VMoS2Se2 in P-6m2 was studied in rVV10, where its total magnetic moment per formula unit equals 0.82 μ_B. Within HSE12s, Mn5Pt4Au in P4/mmm (remark: not the ground state) is found to have a total magnetic moment per formula unit of 23.74 μ_B. Within PBE, TlBe2I5 in P31m is found to have a total magnetic moment per formula unit of 0.00 μ_B. Within LDA, Ru5Co7 in P3m1 (remark: another spin order may be lower) is found to have a total magnetic moment per formula unit of 8.71 μ_B. ScNbFeAl3 in R-3m was studied in r2SCAN, where its total magnetic moment per formula unit equals 1.90 μ_B. Within vdW-DF3-opt2, TiNb2S6 in P-3m1 is found to have a total magnetic moment per formula unit of 0.00 μ_B. Within r²SCAN+rVV10, NiPdAs4 in P2_1/c is found to have a total magnetic moment per formula unit of 0.00 μ_B. Within PBEsol, LuCo4Au in F-43m is found to have a total magnetic moment per formula unit of 5.54 μ_B. Within r²SCAN+rVV10, KAcTe2 in P6_3/mmc is found to have a total magnetic moment per formula unit of 0.00 μ_B. K2SeS4 in P4_12_12 was studied in r2SCAN, where its total magnetic moment per formula unit equals 0.00 μ_B. Within r2SCAN, RuO2 in Pa-3 is found to have a total magnetic moment per formula unit of 0.00 μ_B. Within rev-vdW-DF2, Hg3GeF6 in Cmmm is found to have a total magnetic moment per formula unit of 0.00 μ_B. TlCaBr3 in R3c was studied in r²SCAN+rVV10, where its total magnetic moment per formula unit equals 0.00 μ_B. Within HSE06, Ti3SnO8 in Immm is found to have a total magnetic moment per formula unit of 0.00 μ_B. SmCoSi in P4/nmm was studied in LDA (remark: other calculations of this phase find no net moment), where its total magnetic moment per formula unit equals 5.95 μ_B. monoclinic HfO2 was studied in r2SCAN, where its total magnetic moment per formula unit equals 0.00 μ_B. TiMnAuP in P4/nmm was studied in r²SCAN+rVV10 (remark: the magnetic order is undecided), where its total magnetic moment per formula unit equals 0.00 μ_B. Within r2SCAN, Ag3PSe4 in Pmn21 is found to have a total magnetic moment per formula unit of 0.00 μ_B. Ge2SeS in Pmn21 was studied in rev-vdW-DF2, where its total magnetic moment per formula unit equals 0.00 μ_B. TiCo7 in P-6m2 was studied in PBEsol+SOC (remark: doubtful), where its total magnetic moment per formula unit equals 8.15 μ_B. Within r2SCAN, LuPt2Si2 in C2/m is found to have a total magnetic moment per formula unit of 0.00 μ_B. Within r2SCAN, GeNb2O6 in Cc is found to have a total magnetic moment per formula unit of 0.00 μ_B. Within LDA, Ti2MoCr in Fm-3m (remark: not the ground state) is found to have a total magnetic moment per formula unit of 2.38 μ_B. Within r2SCAN, MgIn2SnN4 in I-42m is found to have a total magnetic moment per formula unit of 0.00 μ_B. Within r2SCAN, Ag3RhHfO5 in P-1 is found to have a total magnetic moment per formula unit of 0.00 μ_B. Within HSE06, KLaRu2O6 in P4/mmm (remark: doubtful; another spin order may be lower) is found to have a total magnetic moment per formula unit of 4.00 μ_B. Within LDA+U, CrSBr in Pmmn is found to have a total magnetic moment per formula unit of 3.0 μ_B. Within HSE06+D3, TaW5ReS22 in P1 is found to have a total magnetic moment per formula unit of 0.00 μ_B. Ta3AlC2 in P6_3/mmc was studied in r2SCAN, where its total magnetic moment per formula unit equals 0.00 μ_B. CsNaF2 in Pna2_1 was studied in r2SCAN, where its total magnetic moment per formula unit equals 0.00 μ_B. Within r2SCAN, Ta6CN in P-31c is found to have a total magnetic moment per formula unit of 0.00 μ_B. Within HSE06, Zn3BeTe4 in P-43m is found to have a total magnetic moment per formula unit of 0.00 μ_B.